Computed values

Ta2Mo3 (R-3m)
functional: r²SCAN
V/N: 16.5 Å3/atom

Pr5As2O10Cl (C2/m)
functional: r²SCAN
n(Pr 5d) per atom summed over filled states: 1.2
occupied Pr 5d band centre relative to the VBM: -2.64 eV
n(As 4s) per atom summed over filled states: 1.3
occupied As 4s band centre relative to the VBM: -6.86 eV
n(As 4p) per atom summed over filled states: 1.8
occupied As 4p band centre relative to the VBM: -3.77 eV

monoclinic EuTiO₃Cl (C2/m), at 300 kelvin
functional: r²SCAN
intragranular κ_lat along the a axis (grain size 100 nm): 2.7 W m-1 K-1
b-axis lattice thermal conductivity of a single 100 nm grain: 4.5 W m-1 K-1
intragrain lattice thermal conductivity along c for a grain size of 100 nm: 1.4 W m-1 K-1

orthorhombic Pt₂CuB (Cmcm)
functional: r²SCAN
spectral reflectance R(λ) at 450 nm: 54 %
spectral reflectance R(λ) at 550 nm: 57 %
spectral reflectance R(λ) at 633 nm: 55 %
spectral reflectance R(λ) at 650 nm: 54 %